First-principles data

r2SCAN+rVV10 run on LaTiSb₂ (P4/nmm) finished: average La Bader charge = 1.46 e, average Ti Bader charge = 0.90 e, average Sb Bader charge = -1.18 e
r²SCAN run on Ti3Ni3PdAs4 (Pm) finished: average Ti Bader charge = 1.45 e, average Ni Bader charge = -0.17 e, average Pd Bader charge = -0.42 e, average As Bader charge = -0.86 e
r²SCAN run on Ca₈Ag₂Sn (C2/m) finished: average Ca Bader charge = 1.11 e, average Ag Bader charge = -3.03 e, average Sn Bader charge = -2.86 e
r²SCAN run on CaRu2B2 (I4/mmm) finished: average Ca Bader charge = 1.46 e, average Ru Bader charge = -0.44 e, average B Bader charge = -0.29 e
r²SCAN run on Ca₂Pt₂As (Immm) finished: average Ca Bader charge = 1.41 e, average Pt Bader charge = -1.11 e, average As Bader charge = -0.61 e
r2SCAN+rVV10 run on C22H24N4O4Zn (P-1) finished: average N Bader charge = -1.08 e, average H Bader charge = 0.06 e, average Zn Bader charge = 1.40 e, average C Bader charge = 0.29 e, average O Bader charge = -1.24 e
r2SCAN+rVV10 run on Hg₃UBr₆ (Pnnm) finished: average Hg Bader charge = 0.25 e, average U Bader charge = 2.25 e, average Br Bader charge = -0.50 e
r²SCAN run on Cu₂AuSiS₄ (I4̄2m) finished: average Cu Bader charge = 0.60 e, average Au Bader charge = 0.26 e, average Si Bader charge = 2.63 e, average S Bader charge = -1.02 e